BaGaO<sub>3</sub> (space group Pm-3m, #221) | DFT (r2SCAN) | unit cell volume (5 atoms) 64.26 Å³
Cu<sub>2</sub>GaInS<sub>3</sub>Se (space group P1, #1) | DFT (r2SCAN) | unit cell volume (8 atoms) 165.0 Å³
ordered WS<sub>1.5</sub>Te<sub>0.5</sub> (space group Pmc2<sub>1</sub>, #26) | r2SCAN+D3(BJ) | unit cell volume (12 atoms) 239.5 Å³ | volume per atom 19.96 Å³
Cd<sub>2</sub>Hg<sub>2</sub>MgTe<sub>5</sub> (space group R3m, #160) | BEEF-vdW | unit cell volume (hexagonal axes) 1116 Å³ | number of formula units Z 3
Ag<sub>2</sub>AsBiCu<sub>4</sub>Se<sub>8</sub> (space group Amm2, #38) | rVV10 | unit cell volume (Z = 2) 801.5 Å³
TaGeSi (space group Cm) | DFT (LDA) | unit cell volume (18 atoms) 268.7 Å³
MoNi<sub>2</sub>Pt<sub>5</sub> (space group Pbam, #55) | DFT (r2SCAN) | unit cell volume (16 atoms) 227.2 Å³
PtCo8 (space group I4/mmm) | PET-OMat-S (machine-learned potential) | unit cell volume 206.4 Å³ | number of formula units Z 2 | volume per atom 11.47 Å³
CoKNiSe<sub>2</sub> (space group C222, #21) | DFT (r2SCAN) | unit cell volume 416.2 Å³ | number of formula units Z 4 | volume per atom 20.81 Å³
LuC<sub>3</sub>O<sub>6</sub>H<sub>3</sub> (space group R3m, #160) | vdW-DF-cx | unit cell volume (hexagonal axes, 39 atoms) 352.8 Å³
S<sub>3</sub>Se<sub>3</sub>TiZr<sub>2</sub> (space group R3, #146) | PET-MAD-S 1.6+D3(BJ) (machine-learned potential) | unit cell volume (hexagonal axes) 615.6 Å³ | number of atoms in the cell 27
Al<sub>2</sub>I<sub>6</sub>Sn (space group R3, #146) | r2SCAN+D3(BJ) | unit cell volume (hexagonal axes) 1106 Å³ | number of formula units Z 3